Simulation summary

| crystal | symmetry | theory | result |
|---|---|---|---|
| cubic Mn3Ni2Si | Fd-3m | PBEsol | unit cell volume 1162 Å³; number of atoms in the cell 96 |
| orthorhombic MnPdAu4Ni6 | Pmm2 | MACE-MPA-0 (machine-learned potential) | unit cell volume 168.9 Å³; number of formula units Z 1 |